Calculated properties

formula	space group	theory	remark	result
monoclinic AlB8	C2/m	r²SCAN	-	total spin moment 0.00 μB/formula unit
orthorhombic Cs2MnS2	Ibam	PBE0	not the ground state	net magnetisation per formula unit 5.0 Bohr magnetons
tetragonal potassium trifluoromanganate	P4/mmm	r²SCAN	-	net moment 0.00 μB/formula unit
WRuCo2	I-4m2	r²SCAN	another spin order may be lower	magnetic moment per formula unit 2.79 μB
orthorhombic MgGa2SeS3	Pnma	HSE06+D3	-	net moment per formula unit 0.00 μB
AcAsTe	Pnma	r2SCAN+D4	-	magnetic moment 0.00 μB/formula unit
cubic Sc6IrZnO	F-43m	r²SCAN	-	magnetic moment 0.92 μB per formula unit
tetragonal LuCoGa5	P4/mmm	GGA-PBEsol	-	total spin moment per formula unit 0.00 μB
monoclinic Ta2MoH2	Cm	r²SCAN	-	total spin moment 0.00 μB per formula unit
PdRe2O8	Aea2	vdW-DF3-opt2	-	total magnetic moment 0.00 μB per formula unit
monoclinic Sc3SbSe2	C2/c	r²SCAN	-	net moment per formula unit 0.00 μB
tetragonal NiCuSi4	P4/mmm	GGA-PBEsol	-	total magnetic moment per formula unit 0.00 μB